Task: estimate the DFT-PBEsol result for YLu5WO12 (space group P1).
Answer: conventional cell volume (Z = 1) 241.9 Å³

Task: estimate the MACE-MPA-0 (machine-learned potential) result for PdNiSi4 (space group R-3m) (remark: doubtful: it relaxed to a cell whose proportions differ from the given one's by over 8%).
Answer: conventional cell volume (hexagonal axes) 268.6 Å³, number of atoms in the cell 18 and volume per atom 14.92 Å³

Q: What does PBE+D3(BJ) give for Bi₂Sb₂Se₃STe₂ (space group Pm, #6)?
A: The conventional cell volume (10 atoms) is 285.1 Å³.

Task: estimate the MACE-MPA-0 (machine-learned potential) result for YRh2GaSi (space group P4/nmm).
Answer: conventional cell volume (Z = 2) 172.6 Å³

Task: estimate the r²SCAN+rVV10 result for LaBiGa₂O₆ (space group I4̄2m, #121).
Answer: conventional cell volume 230.6 Å³, number of formula units Z 2 and volume per atom 11.53 Å³

Task: estimate the DFT-HSE06 result for CsZnPO₄ (space group Pna2₁, #33).
Answer: conventional cell volume (28 atoms) 479.6 Å³

Q: What does MACE-MPA-0 (machine-learned potential) give for Pd₂AuCuSn₄ (space group P3̄1m, #162)?
A: The conventional cell volume (24 atoms) is 509.0 Å³.

Task: estimate the CHGNet 0.3.0 (machine-learned potential) result for Ag3Cd2AsO6 (space group C2/m).
Answer: conventional cell volume 354.9 Å³ and number of formula units Z 2

Task: estimate the CHGNet 0.3.0 (machine-learned potential) result for Bi2LuAlO6 (space group P4/mmm).
Answer: conventional cell volume (10 atoms) 131.0 Å³

Task: estimate the DFT (LDA) result for Al₂Ga₂P₂BiSb (space group Pmm2, #25).
Answer: conventional cell volume 193.8 Å³ and number of atoms in the cell 8

Task: estimate the r²SCAN+rVV10 result for RbNaIn₂Br₄ (space group P2/m, #10).
Answer: conventional cell volume 275.5 Å³ and number of formula units Z 1

Q: What does DFT-r2SCAN give for half-Heusler MgAuSn (space group F-43m)?
A: The conventional cell volume (12 atoms) is 266.6 Å³.